We ran r²SCAN+rVV10 on HfPbGe<sub>2</sub>O<sub>8</sub> (space group Pmmm) and found that its unit cell volume is 134.1 Å³ and its number of atoms in the cell is 12.
We ran DFT-PBEsol on BeZn<sub>4</sub>S<sub>4</sub>Te (space group R3m) and found that its cell volume (hexagonal axes) is 594.4 Å³, its number of formula units Z is 3 and its volume per atom is 19.81 Å³.
When AgS<sub>2</sub> (space group Pa-3) is calculated with DFT-r2SCAN, the unit-cell volume is 238.1 Å³ and the number of formula units Z is 4.
When BaB<sub>2</sub>S<sub>4</sub> (space group Cc) is calculated with DFT-r2SCAN, the cell volume V is 606.2 Å³, the number of formula units Z is 4 and the volume per atom is 21.65 Å³.
When ScSbSe<sub>2</sub>Te (space group R3m) is calculated with PET-OMat-S+D3(BJ) (machine-learned potential), the cell volume (hexagonal axes, Z = 3) is 393.3 Å³.
We ran DFT-r2SCAN on CsRb<sub>3</sub>I<sub>8</sub> (space group Cm) and found that its unit-cell volume (24 atoms) is 1286 Å³.
When MoTaS<sub>4</sub> (space group P-6m2) is calculated with rev-vdW-DF2, the cell volume V is 111.6 Å³, the number of formula units Z is 1 and the volume per atom is 18.60 Å³.
When Ti2GaP (space group R-3m) is calculated with PET-MAD-S 1.6 (machine-learned potential), the cell volume (hexagonal axes, Z = 3) is 194.6 Å³.
We ran DFT (LDA) on Nb3AsN (space group Pm-3m) and found that its unit cell volume (5 atoms) is 71.86 Å³.
We ran MACE-MPA-0 (machine-learned potential) on Cr<sub>3</sub>CN<sub>2</sub> (space group P-3m1) and found that its unit cell volume is 99.70 Å³ and its number of formula units Z is 2.
We ran r²SCAN+U on orthorhombic bismuth nickelate (space group Pnma) and found that its unit-cell volume (Z = 4) is 230.8 Å³.
We ran optPBE-vdW on ZrTi<sub>3</sub>Zn<sub>2</sub>N<sub>2</sub> (space group Pm) and found that its unit cell volume is 112.4 Å³ and its number of formula units Z is 1.
When InB<sub>2</sub>N<sub>2</sub>P (space group P3m1) is calculated with DFT (LDA), the conventional cell volume (6 atoms) is 64.66 Å³.
We ran DFT-r2SCAN on Sr<sub>3</sub>Nd<sub>2</sub>Sn<sub>4</sub> (space group P2<sub>1</sub>/c) and found that its unit-cell volume is 612.0 Å³ and its number of formula units Z is 2.
We ran DFT-r2SCAN on Ba<sub>3</sub>IrN<sub>3</sub> (space group P6<sub>3</sub>/m) and found that its unit cell volume is 319.3 Å³ and its number of formula units Z is 2.
When BaIrGe<sub>3</sub> (space group Fmm2) is calculated with SOGGA11, the volume of the unit cell is 431.8 Å³, the number of atoms in the cell is 20 and the volume per atom is 21.59 Å³.
When RhInSn (space group Ima2) is calculated with DFT-r2SCAN, the volume of the unit cell is 237.1 Å³ and the number of formula units Z is 4.
We ran DFT-PBE on DyRh2Si (space group Cmcm) and found that its unit cell volume is 284.5 Å³ and its number of atoms in the cell is 16.
When Cd2Zn3Se4Te (space group R3m) is calculated with SevenNet-0 (machine-learned potential), the unit cell volume (hexagonal axes) is 812.8 Å³ and the number of atoms in the cell is 30.
When CaCuMnGe<sub>2</sub> (space group I-4m2) is calculated with PET-OMat-S (machine-learned potential), the unit cell volume is 181.4 Å³ and the number of atoms in the cell is 10.
We ran DFT-HSE06 on SrVO<sub>2</sub> (space group C2/m) and found that its unit cell volume (8 atoms) is 102.9 Å³ and its volume per atom is 12.86 Å³.
When germanium nitride (space group I-43d) is calculated with DFT-PBE, the unit cell volume is 325.3 Å³ and the number of atoms in the cell is 28.
We ran DFT (LDA) on Mo<sub>3</sub>Se<sub>2</sub>Te<sub>4</sub> (space group P3m1) and found that its cell volume (Z = 1) is 209.6 Å³.
We ran DFT-r2SCAN on NbCo<sub>2</sub>B<sub>2</sub> (space group P2<sub>1</sub>/m) and found that its unit cell volume (10 atoms) is 96.40 Å³ and its volume per atom is 9.640 Å³.
When tetracobalt nitride (space group Pm-3m) is calculated with SevenNet-0 (machine-learned potential), the conventional cell volume is 51.64 Å³ and the number of formula units Z is 1.
When diyttrium carbide electride (space group R-3m) is calculated with PET-OMAD-S (machine-learned potential), the unit-cell volume (hexagonal axes) is 200.2 Å³, the number of atoms in the cell is 9 and the volume per atom is 22.24 Å³.
When SrCaAu<sub>2</sub>Ga<sub>2</sub> (space group P-3m1) is calculated with PET-MAD-S 1.6 (machine-learned potential), the unit cell volume (6 atoms) is 140.7 Å³.
When AgMoO<sub>3</sub> (space group Pm-3m) is calculated with DFT-PBEsol, the conventional cell volume is 58.23 Å³, the number of formula units Z is 1 and the volume per atom is 11.65 Å³.
We ran DFT-r2SCAN on Ca<sub>5</sub>Au<sub>2</sub> (space group C2/c) and found that its volume of the unit cell is 887.8 Å³, its number of formula units Z is 4 and its volume per atom is 31.71 Å³.
When PbSbCl (space group P3m1) is calculated with DFT-PBEsol, the unit cell volume is 93.49 Å³ and the number of atoms in the cell is 3.
We ran DFT-PBEsol on Ta2Si (space group I4/mcm) and found that its volume of the conventional unit cell is 190.4 Å³, its number of atoms in the cell is 12 and its volume per atom is 15.87 Å³.
When Fe<sub>3</sub>Ga<sub>4</sub> (space group C2/m) is calculated with DFT-r2SCAN, the unit cell volume is 575.4 Å³ and the number of atoms in the cell is 42.